First-principles data

orthorhombic CsSr₂PaS₅ (space group Immm) was studied in r2SCAN+rVV10, where its energy separation between the two highest valence bands equals 0.33 eV.
rhombohedral ordered Hf₀.₇₅Zr₀.₂₅S₂ (space group R-3m) was studied in r2SCAN+rVV10, where its energy separation between the two highest valence bands equals 0.00 eV.
cubic Ca₃Sc₂Si₃O₁₂ (space group Ia-3d) was studied in r²SCAN, where its energy separation between the two highest valence bands equals 0.00 eV.
C3HO6Tb (space group Pnma) was studied in r2SCAN+rVV10, where its energy separation between the two highest valence bands equals 0.00 eV.